Task: estimate the DFT-r2SCAN result for Sr2AlGe3 (Pnma, No. 62).
Answer: E above hull 6 meV per atom, cohesion energy 3.72 eV/atom, total DOS at the Fermi energy 0.21 per eV per atom, bare electronic specific heat coefficient γ 3.00 mJ/(mol K²) and ρ 4.53 g cm⁻³

Task: estimate the DFT-r2SCAN result for SrYPdSe3 (Cmcm, No. 63).
Answer: E above hull 92 meV per atom, cohesion energy 4.63 eV/atom, total DOS at the Fermi energy 0.64 per eV per atom, bare electronic specific heat coefficient γ 9.06 mJ/(mol K²) and ρ 5.81 g cm⁻³

Q: What does DFT-r2SCAN give for Ga5Al2 (P4/mbm, No. 127)?
A: The E above hull is 94 meV per atom, the cohesion energy is 2.96 eV/atom, the total DOS at the Fermi energy is 0.34 per eV per atom, the bare electronic specific heat coefficient γ is 5.60 mJ/(mol K²) and the ρ is 5.49 g cm⁻³.

Task: estimate the DFT-r2SCAN result for Nb6OsPt (Pm-3, No. 200).
Answer: E above hull 0.0 meV per atom, cohesion energy 6.95 eV/atom, total DOS at the Fermi energy 0.57 per eV per atom, bare electronic specific heat coefficient γ 10.72 mJ/(mol K²), ρ 11.39 g cm⁻³ and ΔHf (incl. SOC) -0.409 eV/atom

Task: estimate the r²SCAN+rVV10 result for ordered In0.75Al0.25Sb (I-42m, No. 121).
Answer: isochoric molar heat capacity at 50 K 21.0 J/(mol K), isochoric molar heat capacity at 100 K 35.6 J/(mol K), isochoric molar heat capacity at 200 K 45.0 J/(mol K), isochoric molar heat capacity at 298 K 47.6 J/(mol K), isochoric molar heat capacity at 600 K 49.2 J/(mol K) and isochoric molar heat capacity at 1000 K 49.6 J/(mol K)

Task: estimate the PBEsol+DMFT result for LaNiCu2 (R-3m, No. 166).
Answer: Sommerfeld coefficient γ 12.336 mJ/(mol K²)

Q: What does PBEsol+DMFT give for the (100) surface plane of Hf2Ni2Sn (P42/mnm, No. 136) (3.5 Å film)?
A: The Sommerfeld coefficient γ is 16.935 mJ/(mol K²).

Task: estimate the DFT-r2SCAN result for Co3Ru (P-6m2).
Answer: isochoric molar heat capacity at 50 K 18.4 J/(mol K), isochoric molar heat capacity at 100 K 56.8 J/(mol K), isochoric molar heat capacity at 200 K 85.2 J/(mol K), isochoric molar heat capacity at 298 K 92.8 J/(mol K), isochoric molar heat capacity at 600 K 98.0 J/(mol K) and isochoric molar heat capacity at 1000 K 99.2 J/(mol K)

Task: estimate the PBEsol+DMFT result for Ru2Al3 (I4/mmm).
Answer: Sommerfeld coefficient γ 3.090 mJ/(mol K²)

Q: What does PBEsol+DMFT give for VSi (P213, No. 198)?
A: The Sommerfeld coefficient γ is 2.754 mJ/(mol K²).

Task: estimate the PBEsol+DMFT result for TaWTi2Si4 (Pmm2, No. 25).
Answer: Sommerfeld coefficient γ 9.640 mJ/(mol K²)

Q: What does PBEsol+DMFT give for TaNbSi3C5 (P3m1) (at 1.5 GPa)?
A: The Sommerfeld coefficient γ is 10.41 mJ/(mol K²).